Compound & Symmetry & Case & Theory & Remark & Result \\
\hline
trigonal EuSiTeO6 & P312, no. 149 & - & r²SCAN & - & principal EFG component Vzz at the Eu site -14.3 ×10²¹ V/m²; ηQ(Eu) 0.07; Eu quadrupolar coupling constant CQ (absolute value) 313 MHz; highest zero-field quadrupole resonance frequency of the Eu nuclei 93.9 MHz; principal EFG component Vzz at the Si site 0.12 ×10²¹ V/m²; ηQ(Si) 0.02 \\
monoclinic InHgBi2Sb2 & Pm, no. 6 & - & r²SCAN+SOC & - & atomic volume 30.5 Å^3/atom \\
monoclinic Na2Ho2B2TeO10 & P21/c, no. 14 & at a temperature of 300 K & r²SCAN & - & lattice thermal conductivity along the a axis 2.7 W/mK; lattice thermal conductivity along the b axis 3.6 W/mK; κph ∥ c 4.2 W/mK \\
Al-Y-O glass (cation ratio Al:Y = 75:25) & - & - & r²SCAN+rVV10 & a learned potential made the glass; this method failed its lab check; its conductivities tend to be low & Allen-Feldman thermal conductivity at 600 K 1.43 W/mK \\
rhombohedral Na3SmBr6 & R-3, no. 148 & - & r²SCAN+rVV10 & - & vibrational free energy F_vib at T = 50 K 18 meV/atom; vibrational free energy F_vib at T = 100 K 11 meV/atom; vibrational free energy F_vib at T = 200 K -19 meV/atom; vibrational free energy F_vib at T = 298 K -61 meV/atom; vibrational free energy F_vib at T = 600 K -233 meV/atom; vibrational free energy F_vib at T = 1000 K -521 meV/atom \\
triclinic C12H8N2O4 & P-1, no. 2 & - & r²SCAN+D3(BJ) & - & ΔEf -0.36 eV atom⁻¹ \\
monoclinic dibasic sodium phosphate (Na2HPO4) & P21, no. 4 & - & r²SCAN & - & 1s-projected electron count per H site in the occupied bands 0.4; occupied H 1s band center relative to the valence band maximum -7.35 eV; 3p-projected electron count per P site in the occupied bands 1.1; occupied P 3p band center relative to the valence band maximum -4.52 eV; 2p-projected electron count per O site in the occupied bands 5.1; occupied O 2p band center relative to the valence band maximum -2.38 eV \\
tetragonal Ti9ZnGa2 & P4/mmm, no. 123 & - & r²SCAN & - & Drude plasma frequency 2.48 eV; root mean square (RMS) electron velocity on the Fermi surface 2.05 ×10⁵ m/s; resistivity–mean free path product (ρλ) 17.6 ×10⁻¹⁶ Ω m²; lowest plasma frequency ωp 2.48 eV; largest intraband plasma frequency 2.49 eV; product of resistivity and electron mean free path along the most favourable axis 17.5 ×10⁻¹⁶ Ω m² \\